We ran r²SCAN on BaCu2In (space group P6_3/mmc) and found that its interband ε2 (3 eV) is 5.0 and its interband ε2 (5 eV) is 4.1.